DFT (r2SCAN) predicts that tetragonal V2H (space group I41/amd) has a states at the Fermi level per eV per atom of its element (V 3d) of 0.97 and a states at the Fermi level per eV per atom of its element (H 1s) of 0.010. DFT (r2SCAN) predicts that tetragonal Hf2Cu2Al (space group P4/mbm) has a nearest neighbours (Cu–Cu) of 2.44 Å, a nearest neighbours (Cu–Al) of 2.65 Å and a nearest neighbours (Hf–Cu) of 2.65 Å. hybrid DFT (HSE06) gives monoclinic Cs2CrRhS4 (space group C2/c) a sizes of the largest moments within atomic spheres (Cr) of 1.43 μB, a sizes of the largest moments within atomic spheres (Rh) of 0.98 μB and a sizes of the largest moments within atomic spheres (S) of 0.11 μB. DFT (r2SCAN) gives NbNiPt2 (space group Pmmn) an interband ε2 (0.5 eV) of 38, an interband ε2 (0.75 eV) of 37, an interband ε2 (1 eV) of 35, an interband ε2 (1.25 eV) of 31, an interband ε2 (1.5 eV) of 31 and an interband ε2 (2 eV) of 35. hybrid DFT (HSE06) gives CsCl-type BaO a computed smallest direct gap of 3.198 eV and a hole mass (harmonic mean over directions) of 0.879 m_e. Experimentally, BaO (NaCl type, Fm-3m) has a smallest direct gap of 3.98 eV (single crystal, 2 K, direct gap at X point). hybrid DFT (HSE06) predicts that triclinic Cd4GeSi3SbAs7 (space group P1) has a computed band gap of 1.06 eV. r2SCAN+rVV10 predicts that PtGeSe(010) grown on LaCuOS(001) has a work of separation of 0.96 J/m², a shortest distance across of 2.33 Å and an interface dipole of 0.93 eV. HSE06+D3(BJ) gives rhombohedral Na2PtI6 (space group R-3) (-3% strain applied along the [11-20] axis) a lowest optical phonon at the zone centre (negative if imaginary) of 37.62 cm⁻¹. DFT (r2SCAN) gives Zr4AlGeC2 (space group P-6m2) an absorption of a small sphere in water (400 to 700 nm) of 15 μm²/μm³ and an absorption of a small sphere in water (700 to 1350 nm) of 5.7 μm²/μm³. mBEEF gives NiPd2Zn (space group Fm-3m) (on the lattice of NiAu2Zn) a magnetic moment of 0.24 μB/atom. DFT (r2SCAN) predicts that monoclinic Sr3Zn2Al4 (space group C2/m) has a mean Bader charge (Sr) of 1.31 e, a mean Bader charge (Zn) of -1.04 e and a mean Bader charge (Al) of -0.46 e. DFT (r2SCAN) predicts that Ca2Ir2Zn3Sn (space group Cm) has a colour CIELAB (L*) of 80, a colour CIELAB (a*) of 0.00, a colour CIELAB (b*) of 6 and a colour CIELAB (C*) of 6.